Computed values

When PbZrO3 (Amm2) is calculated with r2SCAN, the mean electron mass is 0.37 electron masses.